DFT results

hexagonal CaPd₃Au₂ (P6/mmm, no. 191) | r2SCAN | C_abs/V of a small sphere in water (400–700 nm) 19 μm²/μm³ | C_abs/V of a small sphere in water (700–1350 nm) 4.7 μm²/μm³
triclinic nickel(II) niobate (NiNb₂O₆) (P1̄, no. 2) | r2SCAN+U | computed minimum direct band gap 3.32 eV [experiment: NiNb2O6 (columbite-type orthorhombic, Pbcn): band gap = 2.2 eV]
Sc₁.₃Lu₀.₇Si₂O₇ (C2/m, no. 12), random mixed crystal | HSE06 | computed band gap in the presence of spin-orbit coupling 6.41 eV | computed minimum direct band gap 6.68 eV | computed band gap bowing parameter 1.29 eV | SOC-corrected bandgap bowing parameter 1.42 eV
AsS2 (C2/m) | rev-vdW-DF2 | direction-averaged hole mass mh (harmonic mean) 0.263 m_e
V5O12 (C2) | r2SCAN+U | ω_max 1074 cm^-1 | average phonon frequency ⟨ω⟩ 410 cm^-1 | first-moment Debye temperature 787 K | largest phonon DOS gap 38 cm^-1 | zero-point vibrational energy (ZPVE) 76.3 meV per atom | cv at 298 K 0.680 J/g·K
tetragonal SrAg₂S₂ (I4₁/amd, no. 141), [110] axis strained uniaxially by -1% | HSE06 | a-axis lattice constant 6.141 Å | cell length c 12.83 Å | mass per unit volume 5.045 g/cm³ | ⟨dNN⟩ 2.507 Å | smallest first-neighbour distance of sulfur 2.388 Å | distance from S to its farthest first-shell neighbor 2.388 Å
ZrTiSb2 (P21) | r2SCAN | mean net atomic charge of Zr from Bader analysis 1.25 e | mean net atomic charge of Ti from Bader analysis 1.13 e | mean net atomic charge of Sb from Bader analysis -1.19 e
tetragonal MgCo₂Si (P4/mmm, no. 123) | r2SCAN | ε2 at 3 eV excluding the intraband (Drude) term 9.7 | ε2 at 5 eV excluding the intraband (Drude) term 8.1
orthorhombic distrontium germanide (Pnma, no. 62) | r2SCAN | mass per unit volume 4.07 g/cm³ | energy relative to competing phases -59 meV per atom | crystal binding energy relative to isolated atoms 3.14 eV/atom
orthorhombic Na₂Ga₂GeS₆ (Fdd2, no. 43) | r2SCAN | highest linear electro-optical (Pockels) coefficient 1.42 pm/V | maximum electro-optic figure of merit n³r 12.2 pm/V | highest n³r normalized by the relative permittivity in the field direction 1.59 pm/V
tetragonal Zr₂NiRuBi₂ (I4̄2d, no. 122) | HSE06 + spin-orbit coupling | intrinsic Seebeck coefficient along the a axis at 600 K -99 uV/K | intrinsic Seebeck coefficient along the a axis at 900 K -88 uV/K | intrinsic Seebeck coefficient along the c axis at 600 K 204 uV/K | intrinsic Seebeck coefficient along the c axis at 900 K 146 uV/K
orthorhombic La₃AgO (Cmcm, no. 63) | r2SCAN+rVV10 (remark: metallic, and in good metals electrons carry most of the heat) | K/μ 3.07 | longitudinal wave velocity 3.47 km/s | speed of sound (transverse waves) 1.65 km/s | Debye-averaged speed of sound 1.86 km/s | Debye temperature (ΘD) 189 K | minimum lattice thermal conductivity 0.44 W/mK